First-principles data

compound  space group  functional  result
Ge<sub>2</sub>Nb<sub>2</sub>O<sub>7</sub>  P2<sub>1</sub>  DFT-r2SCAN  convex hull distance ΔE<sub>hull</sub> 125 meV per atom; cohesion energy 5.89 eV per atom; ρ<sub>calc</sub> 4.88 g/cc
Ba<sub>2</sub>SrSbN  P4/mmm  r2SCAN+rVV10  density of states at the Fermi level with spin-orbit coupling 0.04 per eV per atom